| compound | symmetry | method | result |
|---|---|---|---|
| rubidium hafnium bromide (Rb2HfBr6) | P63mc, hexagonal | r²SCAN+rVV10 | cell volume V (18 atoms) 587.3 Å³ |
| Pb2MnReO6 | I4mm | r²SCAN+U | conventional cell volume (Z = 2) 278.6 Å³ |
| thorium disilicide | I41/amd, tetragonal | r2SCAN meta-GGA | conventional cell volume (12 atoms) 246.2 Å³ |
| Ca-Zn-Ga compound CaZnGa4 | P6/mmm, hexagonal | r2SCAN meta-GGA | unit-cell volume 114.4 Å³; number of atoms in the cell 6 |
| barium iridium germanide (BaIr2Ge2) | I4/mmm, tetragonal | r2SCAN meta-GGA | unit cell volume (Z = 2) 213.5 Å³ |
| tungsten osmium nitride (W2OsN) | P63/mmc, hexagonal | r2SCAN meta-GGA | unit cell volume 200.6 Å³; number of formula units Z 4 |
| Ni-Ag compound NiAg4 | C2/m, monoclinic | SevenNet-0 (machine-learned potential) | conventional cell volume 165.4 Å³; number of formula units Z 2 |
| A15 niobium-tin | Pm-3n, cubic | SCAN | unit cell volume (Z = 2) 147.6 Å³ |